{"formula": "rutile SnO2", "sg": "P42/mnm", "case": "under uniaxial strain of +0.8% in the [110] direction", "lab value": "unstrained SnO2 (P42/mnm): band gap = 3.6 eV (bulk)", "xc": "HSE06", "computed smallest direct gap [eV]": 2.880, "energy relative to the unstrained cell [meV/atom]": 0.858, "uniaxial stress, positive in tension [GPa]": 2.842}
{"formula": "LiAgSn2Cl6", "sg": "R3", "xc": "HSE06", "computed band gap [eV]": 4.34}
{"formula": "RbZrP2Se7", "sg": "C2", "xc": "r²SCAN+rVV10", "band centre from the Fermi level (filled shells, Se 4p) [eV]": -3.67}
{"formula": "MnTi25O52", "sg": "I-4", "xc": "r²SCAN+U", "remark": "the magnetic order is undecided", "net moment [μB per atom]": 0.04}